Computed values

[r²SCAN] NbInO3 in Fd-3m: volume of the conventional unit cell = 1183 Å³, number of atoms in the cell = 80
[MACE-MPA-0 (machine-learned potential)] NiCo2Fe3 in P4/mmm: volume of the conventional unit cell (6 atoms) = 70.25 Å³, volume per atom = 11.71 Å³
[r²SCAN] CaBa4Se5 in I4/mmm: volume of the conventional unit cell (20 atoms) = 697.2 Å³, volume per atom = 34.86 Å³
[HSE] K2SrNb2O7 in I4/mmm: volume of the conventional unit cell = 344.2 Å³, number of atoms in the cell = 24
[HSE] AgRhHf4 in P4/mmm: volume of the conventional unit cell = 118.9 Å³, number of formula units Z = 1, volume per atom = 19.82 Å³
[r²SCAN] Ga4Au3PdBa2 in P-4m2: volume of the conventional unit cell (Z = 1) = 224.1 Å³
[GGA-PBEsol] SiGe in P63/mmc: volume of the conventional unit cell = 70.95 Å³, number of formula units Z = 2, volume per atom = 17.74 Å³
[r²SCAN] Cd3Pd3RhTb in R-3m: volume of the conventional unit cell (hexagonal axes) = 422.4 Å³, number of formula units Z = 3
[r²SCAN] Ga7Li3N8 in Pmc2_1: volume of the conventional unit cell (36 atoms) = 391.7 Å³
[r²SCAN] RuCo2Sc3 in P4/mmm: volume of the conventional unit cell = 94.74 Å³, number of atoms in the cell = 6
[PET-OMAD-S (machine-learned potential)] InSbSeTe2 in Imm2: volume of the conventional unit cell = 567.6 Å³, number of atoms in the cell = 20
[r²SCAN] GaInN2 in R3m: volume of the conventional unit cell (hexagonal axes) = 162.1 Å³, number of atoms in the cell = 12, volume per atom = 13.51 Å³